Q: What does r2SCAN+rVV10 give for a (111)-oriented surface of HfSb2 [No. 129]?
A: The γ_surf is 0.78 J/m^2.

Task: estimate the PET-OMat-S (machine-learned potential) result for a (110)-oriented surface of SnSe [No. 139] (9.1 Å slab).
Answer: γ_surf 0.16 J/m^2